Simulation summary

Formula & Symmetry & System & Theory & Remark & Result \\
\hline
Mo2FeB2 & P4/mbm & - & PBEsol+DMFT at 600 K with a fixed double counting, paramagnetic & - & PM-state E_gap (DMFT) 0.0 eV; largest equal-time local moment ⟨m_z²⟩^(1/2) from dynamical mean-field theory (DMFT) 2.22 μB; largest long-lived local moment along one axis in paramagnetic DMFT 1.64 μB \\
Hg₃Pb₃S₄Te₂ & P3m1, trigonal & - & SOGGA & - & volume per atom 32.8 A^3/atom \\
GeKS₄Tb & P2₁, monoclinic & at 300 K & r2SCAN+rVV10 & - & ω at 50% κph accumulation 33 1/cm; ω at 90% κph accumulation 92 1/cm \\
Li4Sr3Si2N6 & C2/m & - & r²SCAN & - & electric field gradient Vzz at Li 0.27 ×10²¹ V/m²; ηQ(Li) 0.28; magnitude of CQ(Li) 0.265 MHz; highest NQR transition frequency for Li 0.134 MHz; electric field gradient Vzz at Si 3.93 ×10²¹ V/m²; ηQ(Si) 0.79 \\
La2Zn4SnGe3 & P-4m2 & - & r²SCAN & - & interband imaginary permittivity ε″ at 0.5 eV 46; interband imaginary permittivity ε″ at 0.75 eV 43; interband imaginary permittivity ε″ at 1 eV 39; interband imaginary permittivity ε″ at 1.25 eV 30; interband imaginary permittivity ε″ at 1.5 eV 30; interband imaginary permittivity ε″ at 2 eV 27 \\
Bi₂Se₂Te & R3m, rhombohedral & two-dimensional (2D) nanosheet, 3 layers & HSE06+D3 & - & cleaving energy 0.27 J m⁻² \\
matlockite-type lead fluorobromide & - & - & GGA-PBE & - & polycrystalline shear modulus G 8.36 GPa; isotropic Young's modulus 20.8 GPa; aggregate Poisson's ratio 0.243; C11 60.0 GPa; C12 24.3 GPa; C13 11.0 GPa \\
As₂Ba₅OP & Cmc2₁, orthorhombic & - & r2SCAN+rVV10 & - & E_hull 78 meV atom⁻¹; cohesive energy 4.24 eV atom⁻¹; ρ 5.20 g/cm3 \\
N₃VW₂ & R32, rhombohedral & - & GGA-PBEsol & - & density of states N(E) averaged over approximately EF ± 0.2 eV 0.509 states/eV per atom; shear modulus (VRH average) 235.9 GPa; Young's modulus (Voigt–Reuss–Hill average) 590.1 GPa; C11 706.6 GPa; C12 200.1 GPa; C13 225.2 GPa \\
CuLuO₈W₂ & P2/c, monoclinic & - & r²SCAN & - & occupation n_5d per Lu atom 1.1; Lu 5d-band center vs. VBM (occupied states) -5.90 eV; occupation n_4f per Lu atom 14; Lu 4f-band center vs. VBM (occupied states) -4.40 eV; occupation n_3d per Cu atom 9.7; Cu 3d-band center vs. VBM (occupied states) -0.81 eV \\
Ba2LaSbO6 & C2/m & neutral Ba vacancy, Ba-rich & r²SCAN & - & defect formation energy (no ionic relaxation) 10.34 eV; ΔM_tot 2 μB \\
Al₂Fe₃Ti & P4/mmm, tetragonal & - & EAM (force field) & without LO-TO splitting & maximum zone-center phonon frequency (no LO-TO splitting) 268 1/cm \\